First-principles data

Formula & Symmetry & Functional & Vacuum level difference across the freestanding monolayer [eV] \\
\hline
ordered GeSe0.5S0.5 & Pmc21 & r²SCAN+D4 & 0.00 \\